DFT results

Crystal, Symmetry, Functional, Barium 5d density of states at the Fermi energy per eV per barium atom, Platinum 5d density of states at the Fermi energy per eV per platinum atom, Copper 3d density of states at the Fermi energy per eV per copper atom
BaPtCu2, R3m, r2SCAN, 0.52, 0.30, 0.15